Computed values

According to vdW-DF, orthorhombic Cr1 Fe1 Mo1 (Cmmm) (remark: another spin order may be lower) has a total magnetic moment of 1.95 μB/formula unit.
According to r²SCAN+rVV10, monoclinic Al2 Au1 S5 Ti1 (Pm) has a magnetic moment per formula unit of 0.00 μB.